According to DFT (r2SCAN), orthorhombic TiO2 [Fmm2] has a magnetic moment of 0.0 μB per atom.

At the rev-vdW-DF2 level, the (100) surface of tetragonal CuZn2Al [I4/mmm] (film thickness 3.8 Å) shows a work function of 4.4 eV.

According to r2SCAN+U, YbCoO3 [Pnma] has an electron effective mass of 25.00 electron masses.

According to DFT (r2SCAN), orthorhombic Ca3Ta2O8 [Cmce] has a strongest infrared line of 715 cm-1, a strongest infrared line's intensity of 1778 km/mol, a total infrared intensity of 8992 km/mol and a highest polar longitudinal frequency of 871 cm-1.

According to DFT (r2SCAN), tetragonal VRhPt2 [P4/mmm] has a formation energy of -0.5 eV per atom.

At the DFT (r2SCAN) level, orthorhombic Mg2HfZn6 [Immm] shows a states at the Fermi level per eV per atom of its element (Hf 5d) of 1.13 and a states at the Fermi level per eV per atom of its element (Zn 3d) of 0.009.

According to r2SCAN+rVV10, monoclinic Cs3Ac2ScS6 [C2/m] has an electrons per atom (filled shells, S 3p) of 4.9 and a band centre from the valence band top (filled shells, S 3p) of -1.04 eV.

According to DFT (r2SCAN), tetragonal Y8CuSe7 [I4/mmm] has a density of states within about 0.4 eV of the Fermi level of 0.427 states/eV per atom.

At the DFT (r2SCAN) level, triclinic CuCd2(PO4)2 [P-1] (absolute temperature 600 K) shows a cubic forces at classical thermal displacements percent of harmonic of 20, a four phonon percent of heat carrying phonons scattering of 26 and a tunnelling percent of conductivity of 21.

At the GFN1-xTB (tight binding) level, tetragonal Si3GeSn2 [I-4m2] shows a shear modulus (Hill average) of 27.38 GPa, a Young's modulus (Hill average) of 72.73 GPa, an elastic constant C11 of 111.9 GPa, an elastic constant C12 of 42.21 GPa, an elastic constant C13 of 57.90 GPa and an elastic constant C33 of 95.79 GPa.

According to DFT (r2SCAN), tetragonal HfFeNiSi2 [I-4m2] has a density of states within about 0.2 eV of the Fermi level of 0.477 states/eV per atom, a shear modulus (Hill average) of 114.5 GPa, a Young's modulus (Hill average) of 288.5 GPa, an elastic constant C11 of 322.9 GPa, an elastic constant C12 of 139.8 GPa and an elastic constant C13 of 130.0 GPa.

At the r2SCAN+U level, MgMnV5O12 [P1] shows a log moment slope with log volume of 0.03 and a hydrostatic bulk modulus of 81.3 GPa.